* WMoTeSeS2 (P3m1): r²SCAN+rVV10 DOS at EF 0.062 per eV per atom
* tetragonal dysprosium nickel arsenide (DyNi₄As₂) (P4₂/mnm, tetragonal): r2SCAN C_abs/V of a small sphere in water (400–700 nm) 21 μm²/μm³, C_abs/V of a small sphere in water (700–1350 nm) 6.6 μm²/μm³
* clinopyroxene zinc metasilicate: r²SCAN+rVV10 density 4.32 g/cm3, energy relative to competing phases 14 meV atom⁻¹, atomisation energy per atom 5.51 eV atom⁻¹ [experiment: ZnSiO3 (amorphous): density 3.86 g/cm³ (glass)]
* CGe3Si6 (Imm2): r2SCAN formation energy 0.2 eV atom⁻¹
* Mn2Pu3N6 (I4/mmm): r2SCAN magnitude of ms(Mn) with SOC 2.22 Bohr magnetons, magnitude of ms(Pu) with SOC 3.76 Bohr magnetons, total spin mag. moment incl. SO coupling 1.29 μB per formula unit
* C40H28MnN2O6 (P-1): r²SCAN+rVV10 distance to the convex hull 215 meV atom⁻¹, atomisation energy per atom 5.38 eV atom⁻¹, density 1.55 g/cm3
* tetragonal silver magnesium titanium selenide (Ag₂MgTiSe₄) (I-4, tetragonal): r²SCAN+rVV10 shifted to the HSE06 gap calculated blueshift of the absorption onset from the bandgap 0.37 eV, direct absorption onset at α = 10 μm⁻¹ 2.54 eV, direct absorption coefficient at 589 nm 0.00 per μm, maximum theoretical PV efficiency for a 0.5-micrometer-thick absorber (direct absorption only) 11.7 %
* monoclinic La₃NTe₃ (C2/m, monoclinic): r²SCAN+rVV10 occupation n_5d per La atom 1.7, occupied La 5d band center relative to the valence band maximum -2.77 eV, occupation n_4f per La atom 0.2, occupied La 4f band center relative to the valence band maximum -1.63 eV, occupation n_2p per N atom 3.8, occupied N 2p band center relative to the valence band maximum -2.29 eV